First-principles data

Calculations on LaIrSbO$_6$ (space group P312) with PBEsol+U yield a longitudinal piezoelectric e constant maximised over direction of 0.28 C m⁻², a maximum longitudinal piezoelectric strain coefficient of 3.4 pC/N, a highest shear-mode piezoelectric charge coefficient of 7.6 pC/N, an absolute value of the hydrostatic piezoelectric modulus d$_h$ of 0.0 pC/N, a largest longitudinal open-circuit electric field per unit uniaxial stress of 22.9 mV m/N and a maximum thickness-mode electromechanical coupling coefficient k_t² of 0.2 %.

With r²SCAN, we obtain for Ca3(SeO4)(TeO3)2 (space group P21) a longitudinal piezoelectric e constant maximised over direction of 0.24 C m⁻², an absolute value of the hydrostatic piezoelectric modulus d$_h$ of 3.6 pC/N and a maximum thickness-mode electromechanical coupling coefficient k_t² of 1.7 %.

Calculations on Fe6OF11 (space group Cm) with r2SCAN+U and HSE06 yield a longitudinal piezoelectric e constant maximised over direction of 0.20 C m⁻², a maximum longitudinal piezoelectric strain coefficient of 2.3 pC/N, a highest shear-mode piezoelectric charge coefficient of 3.3 pC/N, an absolute value of the hydrostatic piezoelectric modulus d$_h$ of 0.3 pC/N, a largest longitudinal open-circuit electric field per unit uniaxial stress of 34.3 mV m/N and a maximum thickness-mode electromechanical coupling coefficient k_t² of 0.4 %.

With r2SCAN+rVV10 and r2SCAN, we obtain for Ba2LaAlS5 (space group Cmc21) a longitudinal piezoelectric e constant maximised over direction of 0.12 C m⁻², a maximum longitudinal piezoelectric strain coefficient of 4.3 pC/N, a highest shear-mode piezoelectric charge coefficient of 9.4 pC/N, an absolute value of the hydrostatic piezoelectric modulus d$_h$ of 1.6 pC/N, a largest longitudinal open-circuit electric field per unit uniaxial stress of 44.1 mV m/N and a maximum thickness-mode electromechanical coupling coefficient k_t² of 0.2 %.

With r2SCAN+rVV10 and r2SCAN, we obtain for Ag$_3$Ga$_3$SiSe$_8$ (space group P$\bar{4}$) a longitudinal piezoelectric e constant maximised over direction of 0.22 C m⁻², a maximum longitudinal piezoelectric strain coefficient of 5.5 pC/N, a highest shear-mode piezoelectric charge coefficient of 12.5 pC/N, an absolute value of the hydrostatic piezoelectric modulus d$_h$ of 0.0 pC/N, a largest longitudinal open-circuit electric field per unit uniaxial stress of 62.8 mV m/N and a maximum thickness-mode electromechanical coupling coefficient k_t² of 0.7 %.

With r²SCAN, we obtain for Bi$_7$Ta$_3$O$_{18}$ (space group P1) a longitudinal piezoelectric e constant maximised over direction of 0.87 C m⁻², a maximum longitudinal piezoelectric strain coefficient of 11.7 pC/N, a highest shear-mode piezoelectric charge coefficient of 26.4 pC/N, a largest longitudinal open-circuit electric field per unit uniaxial stress of 19.4 mV m/N, a maximum thickness-mode electromechanical coupling coefficient k_t² of 0.4 % and a largest thin-film piezoelectric coefficient e$_{31}$,f of 1.46 C m⁻².

Calculations on ordered Sn$_{0.75}$Ge$_{0.25}$S (space group Pm) with r2SCAN+rVV10 and r2SCAN yield a longitudinal piezoelectric e constant maximised over direction of 0.50 C m⁻², a maximum longitudinal piezoelectric strain coefficient of 11.1 pC/N, a highest shear-mode piezoelectric charge coefficient of 18.4 pC/N, an absolute value of the hydrostatic piezoelectric modulus d$_h$ of 10.4 pC/N, a largest longitudinal open-circuit electric field per unit uniaxial stress of 56.7 mV m/N and a maximum thickness-mode electromechanical coupling coefficient k_t² of 1.9 %.

With r²SCAN, we obtain for ZnGa2GeN4 (space group I-42m) a longitudinal piezoelectric e constant maximised over direction of 0.43 C m⁻², a maximum longitudinal piezoelectric strain coefficient of 1.4 pC/N, a highest shear-mode piezoelectric charge coefficient of 2.4 pC/N, an absolute value of the hydrostatic piezoelectric modulus d$_h$ of 0.0 pC/N, a largest longitudinal open-circuit electric field per unit uniaxial stress of 15.5 mV m/N and a maximum thickness-mode electromechanical coupling coefficient k_t² of 0.5 %.

With r²SCAN, we obtain for Zr$_3$SnO$_8$ (space group P$\bar{4}$3m) a longitudinal piezoelectric e constant maximised over direction of 2.26 C m⁻², a maximum longitudinal piezoelectric strain coefficient of 38.9 pC/N, a highest shear-mode piezoelectric charge coefficient of 67.3 pC/N, an absolute value of the hydrostatic piezoelectric modulus d$_h$ of 0.0 pC/N, a largest longitudinal open-circuit electric field per unit uniaxial stress of 87.5 mV m/N and a maximum thickness-mode electromechanical coupling coefficient k_t² of 5.8 %.

Calculations on SrAg$_2$SiS$_4$ (space group I222) with r²SCAN yield a longitudinal piezoelectric e constant maximised over direction of 0.11 C m⁻², a maximum longitudinal piezoelectric strain coefficient of 2.5 pC/N, a highest shear-mode piezoelectric charge coefficient of 7.1 pC/N, an absolute value of the hydrostatic piezoelectric modulus d$_h$ of 0.0 pC/N, a largest longitudinal open-circuit electric field per unit uniaxial stress of 23.3 mV m/N and a maximum thickness-mode electromechanical coupling coefficient k_t² of 0.1 %.

Calculations on Ag$_2$CdSiTeSe$_3$ (space group Cm) with r2SCAN+rVV10 and r2SCAN yield a longitudinal piezoelectric e constant maximised over direction of 0.26 C m⁻², a maximum longitudinal piezoelectric strain coefficient of 8.2 pC/N, a highest shear-mode piezoelectric charge coefficient of 14.1 pC/N, an absolute value of the hydrostatic piezoelectric modulus d$_h$ of 0.7 pC/N, a largest longitudinal open-circuit electric field per unit uniaxial stress of 86.6 mV m/N and a maximum thickness-mode electromechanical coupling coefficient k_t² of 0.9 %.

With r²SCAN, we obtain for afwillite (Ca$_3$Si$_2$O$_6$(OH)$_2$·2H$_2$O) a longitudinal piezoelectric e constant maximised over direction of 0.84 C m⁻², a maximum longitudinal piezoelectric strain coefficient of 8.5 pC/N, an absolute value of the hydrostatic piezoelectric modulus d$_h$ of 5.7 pC/N, a largest longitudinal open-circuit electric field per unit uniaxial stress of 105 mV m/N and a maximum thickness-mode electromechanical coupling coefficient k_t² of 6.4 %.